First-principles data

Formula  Space group  System  Theory  Remark  Result  expt.
VAs2O7  P21  -  r2SCAN+U and HSE06  signs depend on the cell's orientation  piezoelectric strain coefficient d14 3.5 pC/N; piezoelectric strain coefficient d16 6.5 pC/N; piezoelectric strain coefficient d21 -2.1 pC/N; piezoelectric strain coefficient d22 4.0 pC/N; piezoelectric strain coefficient d23 -5.6 pC/N; piezoelectric strain coefficient d25 -3.7 pC/N  -
CuGaS2(110) on top of GeS(001)  -  -  r2SCAN+rVV10  -  work of interfacial separation 0.459 J/m^2; shortest distance across the interface 2.44 Å; interface dipole barrier 0.750 eV  -
HfMn10Si2  Cmcm  -  r2SCAN  -  V/N 13.8 Å³ per atom  -
HgTeS (S content 11.4%)  F-43m  random-alloy phase  HSE06  -  calculated Eg (with SOC) 0.00 eV; calculated Eg bowing factor 0.53 eV  -
Pm-3m CuAu3(110) on Fd-3m La2Zr2O7(110)  -  -  r2SCAN+rVV10 with HSE06 band edges  this method failed a lab check: a barrier's change between two metals on one substrate  barrier height ΦBn 2.19 eV; barrier height ΦBp 3.36 eV  -
AgCd2(PO4)2  P-1  -  r2SCAN  -  E_f -1.83 eV per atom  -
La2Se3 (lanthanum(III) selenide)  P21/m  -  PBEsol  -  lattice parameter a 8.247 Å; length of lattice vector b 4.222 Å; unit-cell parameter c 8.423 Å; D_calc 5.836 g/cm^3; average nearest-neighbor distance 2.930 Å; angle between the a and c axes of the conventional cell 92.83 °  La2Se3 (I-43d): density 6.32 g/cm³
C12H16CuN2O8  P-1  -  r2SCAN+rVV10  -  NN H–O separation 0.97 Å; NN H–C separation 1.08 Å; NN C–O separation 1.26 Å; NN N–C separation 1.34 Å; dNN(C–C) 1.38 Å; NN N–Cu separation 1.98 Å  -
Mo2WB6  R-3m  -  HSE06  -  bulk modulus B0 322 GPa  -
Ni7Cu  Fm-3m  in the Pd7Cu lattice  PBEsol  without LO-TO splitting  top zone-centre optical mode 125 cm-1  -
BaDy2PdO5  P4/mbm  -  r2SCAN  -  rate of change of the top mode's frequency with pressure 5.8 cm-1/GPa; Gruneisen parameter of the highest phonon mode 1.22; lowest mode Grüneisen parameter γi, excluding modes below 50 cm-1 0.75; K 150 GPa  -
Sr3Zn4Si2  C2/m  -  r2SCAN  -  E_f -0.40 eV per atom  -
CoPtNiSi3  R3m  -  PET-OMat-S (machine-learned potential)  -  V/N 13.9 Å³ per atom  -
BaLa3Mn4O10  Cc  -  r2SCAN+U  -  mean Bader basin volume V_Bader of Ba 22.4 Å^3; mean Bader basin volume V_Bader of La 18.8 Å^3; mean Bader basin volume V_Bader of Mn 10.7 Å^3; mean Bader basin volume V_Bader of O 14.0 Å^3  -
i-MAX Sc2Mo4Al3C3  -  -  r2SCAN  -  mean Bader basin volume V_Bader of Sc 10.9 Å^3; mean Bader basin volume V_Bader of Mo 16.5 Å^3; mean Bader basin volume V_Bader of Al 16.6 Å^3; mean Bader basin volume V_Bader of C 10.8 Å^3  -
antiperovskite K3OI  -  -  r2SCAN+rVV10  -  high-frequency edge of the phonon DOS 319 cm-1; highest Γ-point LO phonon wavenumber 314 cm-1; average phonon frequency ⟨ω⟩ 130 cm-1; Debye temp. (from avg. phonon frequency) 249 K; max. phononic bandgap width 20 cm-1; E_ZPE 24.2 meV/atom  -
Cs2LiNbTe4  Fddd  -  r2SCAN+rVV10  -  distance to the convex hull 25 meV/atom; cohesive energy per atom 3.47 eV per atom; D_calc 4.48 g/cm^3; formation energy per atom including spin-orbit coupling -0.968 eV per atom  -
Li7TaO6  R3  under biaxial strain of -2.4% in the (0001) plane  r2SCAN+rVV10+SOC  -  V/N 8.8 Å³ per atom  -
Na6FeH8  Fm-3m  -  r2SCAN shifted to the HSE06 gap  -  long-wavelength limit of the optical refractive index n∞ 1.66; high-frequency dielectric constant ε∞ 2.76; RI at 589 nm 1.70; direct optical absorption onset E_onset at 1 μm⁻¹ 4.17 eV; calculated absorption edge offset above Eg 1.57 eV; direct optical absorption onset E_onset at 10 μm⁻¹ 5.66 eV  -
Cs2Cd(SeO3)2  R-3m  temp. 300 K  r2SCAN  -  frequency at 50% cumulative lattice thermal conductivity for 100 nm grains 49 cm-1; frequency at 90% cumulative lattice thermal conductivity for 100 nm grains 199 cm-1  -
Mn4Fe2Pd2Co3Ni  I4mm  -  SevenNet-l3i5 (machine-learned potential)  doubtful: it relaxed to a cell whose proportions differ from the given one's by over 8%  E_f -0.06 eV per atom  -
GaAl2P3  C2221  -  PBEsol  -  minimum optical phonon frequency ω_min at the Γ point (imaginary modes negative) 96.79 cm-1; orientation-averaged phonon thermal conductivity at 300 K 33.16 W/(m K); κl,avg (300 K, no isotope scattering) 33.77 W/(m K)  -
epsilon-Au3In  -  under biaxial strain of +0.75% in the (001) plane  MACE-MPA-0 (machine-learned potential)  -  energy relative to the unstrained structure 0.441 meV/atom; average in-plane normal stress (+ tensile, − compressive) 0.491 GPa  -
Ba2MgBiSb  Cmc21  v_Mg, at the allowed chemical potentials that minimize its formation energy  r2SCAN+rVV10 with HSE06 band edges  -  midgap formation energy 1.25 eV  -
Tl2PbCr2O8  R-3m  -  r2SCAN  -  shear modulus G 9.7 GPa; modulus of elasticity in tension 26.9 GPa; Poisson coefficient 0.39; D_calc 6.80 g/cm^3; bulk modulus (K) 39.4 GPa; universal anisotropy 1.2  -
γ-tellurium dioxide  -  O 1s level, reference: IrO2, in space group 136  r2SCAN  -  binding energy EB (E_VBM = 0) 528.71 eV; XPS binding energy shift -1.29 eV; initial-state CLS -2.61 eV; screening contribution to the core-level shift 1.32 eV  -
TiCoAl2  P4/mmm  -  r2SCAN+SOC  -  total magnetic moment per atom 0.42 Bohr magnetons per atom  -
CuCoOS  P21/m  -  r2SCAN  -  Vzz(S) 1.01 ×10²¹ V/m²; EFG asymmetry (S) 0.41; magnitude of the S quadrupole coupling constant 1.70 MHz; highest S NQR frequency 0.873 MHz  -
CaTi2O5  C2  electrons  r2SCAN + SOC  -  maximum S²σ/τ at 300 K 5.5 ×10¹⁰ W/(m K² s); maximum S²σ/τ at 600 K 14 ×10¹⁰ W/(m K² s); maximum S²σ/τ at 900 K 22 ×10¹⁰ W/(m K² s)  -
CaBe2Ge2-type YIr2Si2  -  -  r2SCAN  -  interband part of Im ε(ω) at a photon energy of 3 eV 10; interband part of Im ε(ω) at a photon energy of 5 eV 9.1  -
YVF6  Fm-3m  -  r2SCAN+U  -  E_f -3.79 eV per atom  -
Nb2Cu  P4/nmm  -  r2SCAN  -  Nb 4d orbital occupancy per atom 4.3; centre of gravity of the occupied Nb 4d states with respect to the Fermi energy -1.95 eV; Cu 3d orbital occupancy per atom 9.6; centre of gravity of the occupied Cu 3d states with respect to the Fermi energy -3.53 eV  -